Calculated properties

When CeCu₂NpO₂S₂ (space group P4mm, no. 99) is calculated with r²SCAN, the total magnetic moment is 5.00 μB per formula unit. We ran r²SCAN on KMoIn₂F₆ (space group Fm3̄m, no. 225) (remark: another spin order may be lower) and found that its net magnetic moment is 3.0 μB/formula unit. We ran r2SCAN+rVV10 on Ag₃BiSe₂S₂ (space group C2, no. 5) and found that its total magnetic moment per formula unit is 0.00 μB. We ran r²SCAN on Sc₅HfTaN₈ (space group Immm, no. 71) and found that its magnetic moment is 0.00 μB/formula unit. When Rb2BiInS4 (space group P2/c) is calculated with r2SCAN+rVV10, the net magnetic moment is 0.00 μB per formula unit. We ran r²SCAN on NaLiCaBr₄ (space group Pnma, no. 62) and found that its total magnetization per formula unit is 0.00 Bohr magnetons. When FeAu₅ (space group C2/m, no. 12) is calculated with GGA-PBEsol (remark: other calculations of this phase find no net moment), the net magnetic moment is 3.07 μB/formula unit. When Rh2Si2Se (space group P2/m) is calculated with r2SCAN+rVV10, the magnetic moment is 0.00 μB per formula unit. We ran r²SCAN on CsMg₄As₃ (space group P4/mmm, no. 123) and found that its magnetic moment is 0.00 μB/formula unit. When GdCoC₂ (space group Amm2, no. 38) is calculated with r2SCAN+rVV10 (remark: the magnetic order is undecided), the net moment is 6.97 μB/formula unit. When PdRhTe₂ (space group P3̄m1, no. 164) is calculated with r²SCAN, the net moment is 0.00 μB/formula unit. We ran GGA-PBE on NiPt (space group R3̄m, no. 166) and found that its net moment is 0.98 μB/formula unit. We ran r2SCAN+U on BeMoF₆ (space group R3̄, no. 148) (remark: the magnetic order is undecided) and found that its magnetic moment is 2.0 μB per formula unit. When KOsCa₂O₆ (space group Fm3̄m, no. 225) is calculated with GGA-PBE (remark: another spin order may be lower), the total magnetic moment is 0.56 μB per formula unit. We ran r2SCAN+U on Fr₂Rb₂V₃F₁₀ (space group I4/mmm, no. 139) and found that its magnetic moment is 0.00 μB per formula unit. When Mn₅Ga₆ (space group Immm, no. 71) is calculated with GGA-PBEsol (remark: another spin order may be lower), the total spin moment per formula unit is 11.61 μB. We ran HSEsol on SrCuCl₄ (space group I4/mcm, no. 140) (remark: not the ground state) and found that its magnetic moment is 1.00 μB per formula unit. When LiNi₃Ga₄ (space group Im3̄m, no. 229) is calculated with r²SCAN, the magnetic moment per formula unit is 0.00 μB. When Nb2MoO6 (space group P21/m) is calculated with HSE06, the magnetic moment is 0.00 μB per formula unit. We ran HSE06 on MnPTe3 (space group C2) and found that its total magnetic moment is 0.06 μB per formula unit. We ran GGA-PBE on CeV₄Si₂N₂ (space group Cmmm, no. 65) and found that its net moment per formula unit is 0.00 μB. When W(AsO₃)(AsO₄) (space group C2, no. 5) is calculated with r2SCAN+U, the net magnetic moment is 0.00 μB/formula unit. When ZrMnGe₂ (space group P4/nmm, no. 129) is calculated with r2SCAN+rVV10 (remark: other calculations of this phase find no net moment), the total spin moment is 2.43 μB per formula unit. We ran r²SCAN on L12 MnNi₃ and found that its magnetic moment per formula unit is 5.55 μB. We ran GGA-PBEsol on Th₃NpO₄Se₄ (space group I4mm, no. 107) (remark: another spin order may be lower) and found that its net magnetic moment is 3.0 μB per formula unit. We ran PBEsol+SOC on K₂VI₃F (space group Immm, no. 71) (remark: another spin order may be lower) and found that its magnetic moment per formula unit is 3.00 μB. We ran r²SCAN on YZr2N3 (space group P-3m1) and found that its net magnetic moment is 0.00 μB/formula unit. We ran r2SCAN+rVV10 on La₉C₅₆ (space group C2/m, no. 12) and found that its magnetic moment per formula unit is 0.00 μB. When fergusonite LaNbO4 (space group C2/c) is calculated with GGA-PBEsol, the total magnetic moment is 0.00 μB per formula unit. We ran r²SCAN on K₂Ni₂Sn₂O₇ (space group P3̄1m, no. 162) (remark: another spin order may be lower) and found that its total magnetization per formula unit is 4.00 Bohr magnetons. When La₂PtGe₂ (space group C2/m, no. 12) is calculated with r²SCAN, the net magnetic moment is 0.00 μB per formula unit. We ran TM on Fe₂PtCu₂Ni₂ (space group C2/m, no. 12) (remark: another spin order may be lower) and found that its magnetic moment is 7.14 μB per formula unit.